{"compound": "PbMnO(BO3)", "space_group": "#62", "system": "absolute temperature 600 K", "method": "r2SCAN+U", "100 × F_cubic/F_harmonic at classical thermal displacements": 19, "four-phonon share of heat-carrying phonon scattering in per cent": 15, "Wigner coherence term as a percentage of total κL": 32}
{"compound": "HgZnS2", "space_group": "#26", "system": "absolute temperature 300 K", "method": "r2SCAN", "100 × F_cubic/F_harmonic at classical thermal displacements": 24, "four-phonon share of heat-carrying phonon scattering in per cent": 27, "Wigner coherence term as a percentage of total κL": 6}
{"compound": "Sr2CuCl6", "space_group": "#14", "system": "absolute temperature 300 K", "method": "r2SCAN+rVV10", "100 × F_cubic/F_harmonic at classical thermal displacements": 22, "four-phonon share of heat-carrying phonon scattering in per cent": 15, "Wigner coherence term as a percentage of total κL": 25}
{"compound": "Lu3AlO6", "space_group": "R-3", "system": "at 600 K", "method": "r2SCAN", "100 × F_cubic/F_harmonic at classical thermal displacements": 19, "four-phonon share of heat-carrying phonon scattering in per cent": 4, "Wigner coherence term as a percentage of total κL": 12}
{"compound": "BaCoOS", "space_group": "#63", "system": "absolute temperature 600 K", "method": "r2SCAN", "100 × F_cubic/F_harmonic at classical thermal displacements": 29, "four-phonon share of heat-carrying phonon scattering in per cent": 14, "Wigner coherence term as a percentage of total κL": 11}
{"compound": "ytterbium pyrogermanate", "space_group": "#227", "system": "absolute temperature 600 K", "method": "r2SCAN", "100 × F_cubic/F_harmonic at classical thermal displacements": 17, "four-phonon share of heat-carrying phonon scattering in per cent": 12, "Wigner coherence term as a percentage of total κL": 21}
{"compound": "CoPtF6", "space_group": "#148", "system": "absolute temperature 600 K", "method": "r2SCAN+U", "100 × F_cubic/F_harmonic at classical thermal displacements": 24, "four-phonon share of heat-carrying phonon scattering in per cent": 16, "Wigner coherence term as a percentage of total κL": 10}
{"compound": "HgBeS2", "space_group": "I-42d", "system": "at 600 K", "method": "r2SCAN", "100 × F_cubic/F_harmonic at classical thermal displacements": 29, "four-phonon share of heat-carrying phonon scattering in per cent": 32, "Wigner coherence term as a percentage of total κL": 26}
{"compound": "Lu2MnSe4 spinel", "system": "absolute temperature 300 K", "method": "r2SCAN+rVV10", "100 × F_cubic/F_harmonic at classical thermal displacements": 20, "four-phonon share of heat-carrying phonon scattering in per cent": 10, "Wigner coherence term as a percentage of total κL": 4}
{"compound": "CuFeO(PO4)", "space_group": "Pnma", "system": "at 600 K", "method": "r2SCAN+U", "100 × F_cubic/F_harmonic at classical thermal displacements": 21, "four-phonon share of heat-carrying phonon scattering in per cent": 17, "Wigner coherence term as a percentage of total κL": 28}
{"compound": "LiGaS2", "space_group": "Pna21", "system": "at 600 K", "method": "r2SCAN", "100 × F_cubic/F_harmonic at classical thermal displacements": 28, "four-phonon share of heat-carrying phonon scattering in per cent": 19, "Wigner coherence term as a percentage of total κL": 4}
{"compound": "Y2Cu2O5", "space_group": "Pnma", "system": "at 600 K", "method": "r2SCAN", "100 × F_cubic/F_harmonic at classical thermal displacements": 26, "four-phonon share of heat-carrying phonon scattering in per cent": 8, "Wigner coherence term as a percentage of total κL": 17}